Zr6Si2P [#189]; DFT-r2SCAN; Zr 4d PDOS at EF (states/eV/Zr atom) 0.33; Si 3p PDOS at EF (states/eV/Si atom) 0.096; P 3p PDOS at EF (states/eV/P atom) 0.024
Cu12Ni5La2 [#166]; DFT-r2SCAN; La 5d PDOS at EF (states/eV/La atom) 0.53; La 4f PDOS at EF (states/eV/La atom) 0.059; Ni 3d PDOS at EF (states/eV/Ni atom) 0.65; Cu 3d PDOS at EF (states/eV/Cu atom) 0.097
Mg4Ag3Au [R-3m]; DFT-r2SCAN; Ag 4d PDOS at EF (states/eV/Ag atom) 0.026; Au 5d PDOS at EF (states/eV/Au atom) 0.044
EuPdSn [Pnma]; DFT-r2SCAN; Eu 5d PDOS at EF (states/eV/Eu atom) 0.40; Eu 4f PDOS at EF (states/eV/Eu atom) 0.66; Pd 4d PDOS at EF (states/eV/Pd atom) 0.18; Sn 5s PDOS at EF (states/eV/Sn atom) 0.033; Sn 5p PDOS at EF (states/eV/Sn atom) 0.58
NiMnZr4As2 [#6]; DFT-r2SCAN; Zr 4d PDOS at EF (states/eV/Zr atom) 0.65; Mn 3d PDOS at EF (states/eV/Mn atom) 0.51; Ni 3d PDOS at EF (states/eV/Ni atom) 0.31; As 4s PDOS at EF (states/eV/As atom) 0.010; As 4p PDOS at EF (states/eV/As atom) 0.084
PdMg2Y [#63]; DFT-r2SCAN; Y 4d PDOS at EF (states/eV/Y atom) 1.05; Pd 4d PDOS at EF (states/eV/Pd atom) 0.11
Ga3Pd2La3 [#189]; DFT-r2SCAN; La 5d PDOS at EF (states/eV/La atom) 0.82; La 4f PDOS at EF (states/eV/La atom) 0.13; Pd 4d PDOS at EF (states/eV/Pd atom) 0.18; Ga 4s PDOS at EF (states/eV/Ga atom) 0.047; Ga 4p PDOS at EF (states/eV/Ga atom) 0.68
FeMn [#51]; DFT-r2SCAN; Mn 3d PDOS at EF (states/eV/Mn atom) 0.37; Fe 3d PDOS at EF (states/eV/Fe atom) 0.50
AlZn2PdSr [#44]; DFT-r2SCAN; Sr 4d PDOS at EF (states/eV/Sr atom) 0.70; Pd 4d PDOS at EF (states/eV/Pd atom) 0.18; Zn 3d PDOS at EF (states/eV/Zn atom) 0.010; Al 3p PDOS at EF (states/eV/Al atom) 0.69
Sn5Pt3Mg [#15]; DFT-r2SCAN; Pt 5d PDOS at EF (states/eV/Pt atom) 0.18; Sn 5s PDOS at EF (states/eV/Sn atom) 0.10; Sn 5p PDOS at EF (states/eV/Sn atom) 0.29
Mn2CrSi [Fm-3m]; DFT-r2SCAN; Mn 3d PDOS at EF (states/eV/Mn atom) 1.03; Cr 3d PDOS at EF (states/eV/Cr atom) 0.98; Si 3p PDOS at EF (states/eV/Si atom) 0.34
ZrSbH [P-6m2]; DFT-r2SCAN; Zr 4d PDOS at EF (states/eV/Zr atom) 0.009; Sb 5s PDOS at EF (states/eV/Sb atom) 0.00; Sb 5p PDOS at EF (states/eV/Sb atom) 0.00; H 1s PDOS at EF (states/eV/H atom) 0.00
MgRhZn4 [F-43m]; DFT-r2SCAN; Rh 4d PDOS at EF (states/eV/Rh atom) 0.45; Zn 3d PDOS at EF (states/eV/Zn atom) 0.008
FeSc4Te [#15]; DFT-r2SCAN; Sc 3d PDOS at EF (states/eV/Sc atom) 0.47; Fe 3d PDOS at EF (states/eV/Fe atom) 0.41; Te 5s PDOS at EF (states/eV/Te atom) 0.008; Te 5p PDOS at EF (states/eV/Te atom) 0.041
CuSc3C4 [#71]; DFT-r2SCAN; Sc 3d PDOS at EF (states/eV/Sc atom) 0.46; Cu 3d PDOS at EF (states/eV/Cu atom) 0.21; C 2p PDOS at EF (states/eV/C atom) 0.19
La2Pd6AlB [R-3m]; DFT-r2SCAN; La 5d PDOS at EF (states/eV/La atom) 0.53; La 4f PDOS at EF (states/eV/La atom) 0.050; Pd 4d PDOS at EF (states/eV/Pd atom) 0.14; Al 3p PDOS at EF (states/eV/Al atom) 0.56; B 2p PDOS at EF (states/eV/B atom) 0.33